Calculated properties

Q: What does SevenNet-l3i5 (machine-learned potential) give for La2LuAlO6 [R-3]?
A: The conventional cell volume (hexagonal axes) is 387.5 Å³ and the number of atoms in the cell is 30.

Q: What does SevenNet-0 (machine-learned potential) give for Cu2InGaO4 [Imm2]?
A: The cell volume V (32 atoms) is 410.8 Å³.

Q: What does r2SCAN+rVV10 give for CsPrHgTe3 [Cmcm]?
A: The conventional cell volume is 919.2 Å³, the number of formula units Z is 4 and the volume per atom is 38.30 Å³.

Task: estimate the WC result for wurtzite indium nitride.
Answer: unit cell volume (4 atoms) 61.76 Å³

Q: What does r2SCAN+U give for Co8AlB15O32 [P1]?
A: The conventional cell volume (56 atoms) is 450.8 Å³ and the volume per atom is 8.050 Å³.

Q: What does r2SCAN+U give for CuMn2O3 [P-1]?
A: The conventional cell volume (Z = 2) is 139.8 Å³ and the volume per atom is 11.65 Å³.

Task: estimate the DFT-PBEsol result for CsCl-type MgPd [Pm-3m].
Answer: volume of the unit cell 31.11 Å³ and number of formula units Z 1

Task: estimate the r2SCAN+rVV10 result for CsCuInCl6 [C2].
Answer: volume of the conventional unit cell 552.2 Å³ and number of atoms in the cell 18

Task: estimate the rVV10 result for W2Mo2Te5SSe2 [Cm].
Answer: volume of the conventional unit cell 582.4 Å³ and number of formula units Z 2

Q: What does DFT-PBEsol give for 4H-silicon carbide?
A: The unit cell volume (Z = 4) is 82.63 Å³ and the volume per atom is 10.33 Å³.

Task: estimate the DFT-r2SCAN result for Ca5Ir19P12 [P-62m].
Answer: cell volume 544.3 Å³ and number of atoms in the cell 36

Q: What does DFT-r2SCAN give for KTlI2 [C2/m]?
A: The unit cell volume (Z = 2) is 355.5 Å³.

Task: estimate the DFT-r2SCAN result for BaPb2Bi2Sb2 [R-3m].
Answer: unit-cell volume (hexagonal axes) 780.8 Å³, number of atoms in the cell 21 and volume per atom 37.18 Å³

Task: estimate the DFT-HSE06 result for rock-salt LaTe [Fm-3m].
Answer: cell volume 269.2 Å³ and number of formula units Z 4

Task: estimate the DFT-r2SCAN result for Zr2V3Cu [R-3m].
Answer: unit cell volume (hexagonal axes) 291.0 Å³, number of atoms in the cell 18 and volume per atom 16.17 Å³

Q: What does DFT-PBEsol give for Zr2RuVN4 [P3m1]?
A: The conventional cell volume is 84.09 Å³ and the number of formula units Z is 1.

Task: estimate the DFT-r2SCAN result for SrYGa3 [Cmcm].
Answer: conventional cell volume 494.8 Å³ and number of atoms in the cell 20

Q: What does DFT-r2SCAN give for zinc aluminum selenide (ZnAl2Se4) [I-42m]?
A: The unit-cell volume (14 atoms) is 336.2 Å³.

Q: What does r2SCAN+rVV10 give for LiAsF6·3H2O [P6_3mc]?
A: The unit cell volume is 313.1 Å³ and the number of atoms in the cell is 34.

Task: estimate the DFT-r2SCAN result for monoclinic Ag2Mo2O7 [P21/c].
Answer: volume of the unit cell 593.1 Å³ and number of atoms in the cell 44

Task: estimate the PET-OMat-S (machine-learned potential) result for La2CoSn [R3m].
Answer: unit cell volume (hexagonal axes, Z = 3) 315.0 Å³ and volume per atom 26.25 Å³

Q: What does r2SCAN+rVV10 give for PdIn [P2_13]?
A: The unit cell volume (8 atoms) is 140.8 Å³.

Q: What does DFT-HSE06 give for YScIn2N4 [P4/mmm]?
A: The unit cell volume (Z = 1) is 102.3 Å³.

Q: What does r2SCAN+D4 give for LiBiS2 [R-3m]?
A: The cell volume V (hexagonal axes) is 254.4 Å³ and the number of formula units Z is 3.

Task: estimate the MACE-MPA-0 (machine-learned potential) result for Ti5Ge [Cmmm] (remark: doubtful: it relaxed to a cell whose proportions differ from the given one's by over 8%).
Answer: volume of the unit cell 196.2 Å³ and number of atoms in the cell 12

Task: estimate the DFT-r2SCAN result for Ti6Al2C [Fm-3m].
Answer: unit-cell volume (36 atoms) 558.2 Å³

Task: estimate the DFT-PBE result for TiZrCrN3 [P3m1].
Answer: unit cell volume (Z = 1) 60.87 Å³ and volume per atom 10.15 Å³

Q: What does DFT-r2SCAN give for WTe3O12 [P2]?
A: The volume of the conventional unit cell is 212.2 Å³ and the number of atoms in the cell is 16.

Q: What does r2SCANh give for C15 NbCo2 [Fd-3m]?
A: The unit cell volume is 313.7 Å³ and the number of formula units Z is 8.

Q: What does PET-OMat-S (machine-learned potential) give for V2MoAu [P4/nmm]?
A: The volume of the unit cell is 121.2 Å³ and the number of formula units Z is 2.

Task: estimate the r2SCAN+rVV10 result for Rb3KO2 [C2/m].
Answer: volume of the conventional unit cell 576.7 Å³ and number of formula units Z 4

Task: estimate the DFT-PBEsol result for BaCaZr2O6 [I-42m].
Answer: unit cell volume 274.3 Å³ and number of atoms in the cell 20